According to r²SCAN+SOC, Cr2HfS4 (space group C2/m) has a spin magnetization of 0.66 T.
At the r²SCAN+SOC level, Na2Co2MnO6 (space group C2/m) shows a spin magnetization of 0.31 T.
At the r²SCAN+SOC level, intermetallic Ni9Cu2Zn (space group #123) shows a spin magnetization of 0.42 T.
According to r²SCAN+SOC, intermetallic NbFeRu2 (space group #225) has a spin magnetization of 0.96 T.
At the r²SCAN+SOC level, the yttrium cobalt antimonide YCo2Sb2 (space group #129) shows a spin magnetization of 0.09 T.
According to r²SCAN+SOC, CrMnIr6 (space group P4/mmm) has a spin magnetization of 0.38 T.
At the r²SCAN+SOC level, CaV(CO3)2 (space group #148) shows a spin magnetization of 0.32 T.
According to r²SCAN+SOC, Mn2NiPd5 (space group I4/mmm) has a spin magnetization of 1.03 T.